- Ti5Mo5Ge2B4 (Cm): PBEsol, quasi-harmonic to first order, at constant pressure PBEsol specific heat at constant pressure at 300 K 333 J/(mol K)